Computed values

Na2ZnPo2 (Ibam) | r²SCAN+rVV10 | magnetic moment per formula unit: 0.00 μB
Ca2CuO3 (Immm) | BLYP (remark: in its own antiferromagnetic order) | magnetic moment per formula unit: 0.00 μB
Ru5Ni5IrCo (Imm2) | DFT (PBEsol) (remark: another spin order may be lower) | magnetic moment per formula unit: 2.21 μB
Zr4NbGa3 (I4/mcm) | DFT (r2SCAN) | magnetic moment per formula unit: 0.00 μB
VPd2Zn (Fmmm) | DFT (r2SCAN) | magnetic moment per formula unit: 0.00 μB
Li2BaGa2O2N2 (P4_2/m) | DFT (r2SCAN) | magnetic moment per formula unit: 0.00 μB
FeNiB (Ima2) | DFT (PBEsol) | magnetic moment per formula unit: 2.10 μB
Mn3Pt (I4/mmm) | DFT (r2SCAN) | magnetic moment per formula unit: 0.00 μB
GdTiAsO6 (P312) | r²SCAN+U (remark: the magnetic order is undecided) | magnetic moment per formula unit: 7.00 μB
Fe3Sn (P6_3/mmc) | DFT (r2SCAN) | magnetic moment per formula unit: 7.56 μB
MnFe2B4 (Immm) | DFT-LDA (remark: other calculations of this phase find no net moment) | magnetic moment per formula unit: 1.83 μB
Pd4Al (I4/m) | DFT (r2SCAN) | magnetic moment per formula unit: 0.00 μB
Y2Be3Si5 (P-3m1) | DFT (r2SCAN) | magnetic moment per formula unit: 0.00 μB
Ag3SbTe4 (C2/m) | r²SCAN+rVV10 | magnetic moment per formula unit: 0.00 μB
Ni7Si (Fm-3m) | DFT (PBEsol) | magnetic moment per formula unit: 2.59 μB
BeV2O6 (C2/c) | DFT (r2SCAN) | magnetic moment per formula unit: 0.00 μB